According to DFT-r2SCAN, ordered Ba0.25Sr0.5Ca0.25In (space group R-3m) has a plasma frequency of 3.96 eV, a rms Fermi velocity of 6.33 ×10⁵ m/s, a resistivity times mean free path of 21.7 ×10⁻¹⁶ Ω m², a lowest plasma frequency of 3.93 eV, a highest plasma frequency of 4.03 eV and a resistivity times mean free path along best axis of 21.3 ×10⁻¹⁶ Ω m².
According to BEEF-vdW, CuAgHgSnTe4 (space group I-4) (ε_biax = +2.25% in the (001) plane) has a volume of 35.0 Å³/atom.
At the r2SCAN+rVV10 level, Sn11AsS24 (space group R-3) shows a bulk modulus of 36 GPa.
At the DFT-r2SCAN level, W3Mo4Co (space group Im-3m) shows a formation energy of 0.09 eV/atom.
At the DFT-r2SCAN level, Ag2In2Bi (space group P4/mbm) shows a field gradient Vzz (Ag) of -2.70 ×10²¹ V/m², a field gradient's asymmetry (Ag) of 0.89, a field gradient Vzz (In) of 9.09 ×10²¹ V/m², a field gradient's asymmetry (In) of 0.91, a quadrupole coupling size (In) of 170 MHz and a highest NQR line (In) of 26.3 MHz.
At the DFT-PBEsol level, LiHfPdGa (space group F-43m) shows a lowest optical phonon at the zone centre (negative if imaginary) of 160.2 cm⁻¹, a mean electronic relative permittivity of 19.48, a long-wavelength refractive index (mean over directions) of 4.414 and a birefringence (extraordinary less ordinary index) of 0.000.
According to DFT-r2SCAN, ordered Na0.5Li0.5CuO2 (space group Cm) has a volume of 11.2 Å³/atom.
At the DFT-r2SCAN level, Mo5Al2C2N (space group R-3m) (at 5 GPa) shows a lattice constant a of 2.968 Å, a lattice constant c of 48.76 Å, a density of 7.659 g/cm³, a mean distance to the nearest neighbour of 2.237 Å, a shortest distance from Mo to its first shell of neighbours of 2.076 Å and a longest distance from Mo to its first shell of neighbours of 2.166 Å.
According to DFT-r2SCAN, Bi2Cu5B4O14 (space group P-1) has a sizes of spin moments (with spin-orbit coupling, Cu) of 0.66 μB and a net spin moment (with spin-orbit coupling) of 1.00 μB per formula unit.
Measurements on Cu2GeS3 (Cc) find a formation enthalpy of -213.7 kJ/mol (298 K, EMF). At the DFT-HSE06 level, Cu2GeS3 (space group Cmc2_1) shows a formation energy of -0.43 eV/atom.
At the DFT-HSE06 level, ordered Hf0.5Zr0.5NiAuSi2 (space group P-4m2) (SL with (m, n) = (1, 1)) shows a density of states within about 0.4 eV of the Fermi level of 0.264 states/eV per atom.
According to MS-PBEl, NaCl-type ZnSe (pressurized to 8 GPa) has a density of states within about 0.2 eV of the Fermi level of 0.295 states/eV per atom and a mean Fermi velocity of 4.981 10⁵ m/s.
At the DFT-r2SCAN level, ordered Hf0.0625Zr0.875Ti0.0625 (space group Amm2) shows an electrons per atom (filled shells, Hf 5d) of 2.9, a band centre from the Fermi level (filled shells, Hf 5d) of -1.48 eV, an electrons per atom (filled shells, Zr 4d) of 3.1, a band centre from the Fermi level (filled shells, Zr 4d) of -1.42 eV, an electrons per atom (filled shells, Ti 3d) of 2.8 and a band centre from the Fermi level (filled shells, Ti 3d) of -1.13 eV.
According to DFT-HSE06, ordered Mg0.2Hg0.8Se0.2Te0.8 (space group Imm2) has a calculated band gap of 0.32 eV.
At the DFT-r2SCAN level, Y2Cu3Si (space group Fmmm) shows a plasma frequency of 3.61 eV, a rms Fermi velocity of 3.79 ×10⁵ m/s, a resistivity times mean free path of 16.3 ×10⁻¹⁶ Ω m², a lowest plasma frequency of 3.10 eV, a highest plasma frequency of 3.95 eV and a resistivity times mean free path along best axis of 14.6 ×10⁻¹⁶ Ω m².
At the DFT-r2SCAN level, Ti6Si2B (space group P-62m) shows a unscreened plasma energy of free electrons of 2.98 eV, a least unscreened plasma energy over polarisations of 1.85 eV, a lowest plasmon of 18.58 eV, a plasmonic quality −ε1/ε2 at 633 nm of 0.33, a sunlight absorbed by an opaque piece of 45 % and a daylight through a 10 nm film of 34 %.
According to vdW-DF-cx+U, CoIrF6 (space group R-3) (at 3 GPa) has a density of states within about 0.2 eV of the Fermi level of 0.884 states/eV per atom, a spin polarisation near the Fermi level of -82.95 % and a largest spin moment on one atom of 2.845 μB.
At the r2SCAN+rVV10 level, CdIn2O2Br4 (space group P2_1/c) shows a magnetic moment of 0.00 μB/atom.
According to r2SCAN + spin-orbit coupling, Sr2Pb (space group Pnma) (remark: The undoped crystal's own electrons and holes change the coefficient by 10 μV/K or more up to 10¹⁹ per cm³ at 600 K and up to 10²⁰ at 900 K, and the second set's often at heavier doping and lower temperature too. Those values, of which some even have their sign reversed, hang on the gap, and on giving electrons and holes the same relaxation time. r2SCAN usually makes a gap too narrow. HSE06 gives these bands a gap of 0.12 eV) has a undoped conductivity over relaxation time (c, 900 K) of 0.67 ×10¹⁸ per Ω m s.
According to r2SCAN+rVV10 with HSE06 band edges, Ca(001) deposited on LaScO3(001) has an electron barrier of 1.36 eV.
At the r2SCAN+U level, YMnAlO5 (space group Pbam) (at T = 600 K) shows a lattice thermal conductivity within one 100 nm grain (a) of 3.9 W/(m K), a lattice thermal conductivity within one 100 nm grain (b) of 6.0 W/(m K) and a lattice thermal conductivity within one 100 nm grain (c) of 5.7 W/(m K).
At the DFT-PBEsol level, Ta3V2 (space group I4/mmm) shows a volume of 15.8 Å³/atom.
At the r2SCAN+rVV10 level, CdI2 (space group P-3m1) shows a calculated layer band gap of 2.91 eV, a calculated layer least direct gap of 3.13 eV and a calculated layer band gap with spin-orbit coupling of 2.59 eV.
At the DFT-r2SCAN level, the (112) surface of HfCuGe2 (space group P4/nmm) (outermost layer Ge, subsurface Hf2Cu2Ge2) shows a tensile surface stress averaged over directions of 2.2 N/m.
According to DFT-HSE06, BeCdSi2P4 (space group I-4) has a calculated band gap of 2.05 eV.
According to DFT-HSE06, Ag2PbP2O7 (space group P-1) has a calculated least direct gap of 4.16 eV, a calculated band gap with spin-orbit coupling of 3.94 eV and a calculated least direct gap with spin-orbit coupling of 4.10 eV.
At the DFT-HSE06 level, a substitutional Fe impurity at the Li site in LiSi2N3 (space group Cmc2_1) shows a transition level above valence band (+2/+1) of 0.64 eV, a transition level below conduction band (+2/+1) of 5.87 eV, a transition level above valence band (+1/0) of 3.71 eV, a transition level below conduction band (+1/0) of 2.80 eV, a transition level above valence band (0/-1) of 5.39 eV and a transition level below conduction band (0/-1) of 1.11 eV.
According to r2SCANh, NaCuSe (space group P4/nmm) has a magnetic moment of 0.00 μB/atom.
At the DFT-PBEsol level, the (100) surface of VHfTaO6 (space group P4_2nm) (d_slab = 7.1 Å) shows a density of states within about 0.2 eV of the Fermi level of 0.336 states/eV per atom, a spin polarisation near the Fermi level of 99.86 % and a largest spin moment on one atom of 1.720 μB.
At the DFT-r2SCAN level, Co3InSn5 (space group C2/m) shows an electrons per atom (filled shells, Sn 5s) of 1.6, a band centre from the Fermi level (filled shells, Sn 5s) of -7.19 eV, an electrons per atom (filled shells, Sn 5p) of 2.5 and a band centre from the Fermi level (filled shells, Sn 5p) of -3.05 eV.
At the r2SCAN+rVV10 with HSE06 band edges level, ScAl3N4(010) [wurtzite (11-20)] on ZrCl2(0001) shows a valence offset (film less substrate) of -1.57 eV and a conduction offset (film less substrate) of 2.10 eV.
According to r2SCAN+rVV10, YInSe2 (space group R3m) has an electron effective mass of 0.49 m_e.